Simulation summary

| crystal | symmetry | method | result |
|---|---|---|---|
| Pt4SnB2 | I4/mcm | r²SCAN | conventional cell volume 423.4 Å³; number of atoms in the cell 28 |
| MnIr2S4 | Fd-3m | r²SCAN | volume of the unit cell (56 atoms) 1019 Å³ |
| Ag3Ge5P6 | I-43m | r²SCAN | unit cell volume (Z = 4) 1112 Å³ |
| cadmium pyrotantalate (Cd2Ta2O7) | Fd-3m | r²SCAN+U | conventional cell volume (Z = 8) 1122 Å³; volume per atom 12.75 Å³ |
| In5N3As2 | R3m | PET-OMat-S (machine-learned potential) | unit cell volume (hexagonal axes, Z = 3) 624.1 Å³ |
| B2 ZrRu | Pm-3m | r²SCAN0 | cell volume 34.36 Å³; number of formula units Z 1 |
| NbTiSi | Ima2 | PET-OMat-S (machine-learned potential) | unit cell volume 192.4 Å³; number of formula units Z 4 |
| Hg3SnPb2As3Sb3 | Cm | HSE06 | unit cell volume 782.4 Å³; number of atoms in the cell 24; volume per atom 32.60 Å³ |
| CuAlS2 | R-3m | r²SCAN | cell volume (hexagonal axes) 222.0 Å³; number of atoms in the cell 12 |
| ZrCu5 | F-43m | r²SCAN | unit-cell volume (24 atoms) 317.9 Å³ |
| ZnErAsO | P4/nmm | r²SCAN | unit-cell volume 134.2 Å³; number of formula units Z 2; volume per atom 16.78 Å³ |
| In2GaAlAs4 | Pm | LDA | unit cell volume 199.0 Å³; number of formula units Z 1; volume per atom 24.88 Å³ |